DFT results

P63/mmc Re(10-10)/Fm-3m HgPo(100) interface
functional: r2SCAN+rVV10
separation work: 2.50 J m-2
minimum atom–atom distance between film and substrate: 2.78 Å
contact potential difference Φ(Re) − Φ(HgPo): -0.15 eV

I4/mmm Ba2ZnN2(110)/R-3c Al2O3(01-12) interface
functional: r2SCAN+rVV10
separation work: 1.03 J m-2
minimum atom–atom distance between film and substrate: 1.91 Å
dipole-induced potential shift at the interface: -2.16 eV